CaMnO12P4 [C2/c, monoclinic], absolute temperature 300 K | r²SCAN+U | median speed (heat carriers): 1.9 km/s